We ran DFT (r2SCAN) on LiTbS$_2$ [R-3m, No. 166] and found that its vertical energy gap from the conduction band edge to the next band up is 3.58 eV, its closest approach in energy of the top valence band to the next lower band around the VBM is 0.12 eV, its lowest hole effective mass in any crystal direction is 0.41 m₀, its maximum eigenvalue of the hole effective-mass tensor is 2.25 m₀, its splitting between the spin-up and spin-down valence band maxima is 0.00 eV and its vertical energy spacing from the valence band edge to the next band below is 0.20 eV.
We ran r2SCAN+rVV10 on Li$_2$TeO$_4$ [Pbcn, No. 60] and found that its vertical energy gap from the conduction band edge to the next band up is 0.89 eV, its closest approach in energy of the top valence band to the next lower band around the VBM is 0.05 eV, its lowest hole effective mass in any crystal direction is 1.54 m₀, its maximum eigenvalue of the hole effective-mass tensor is 10.75 m₀, its splitting between the spin-up and spin-down valence band maxima is 0.00 eV and its vertical energy spacing from the valence band edge to the next band below is 0.38 eV.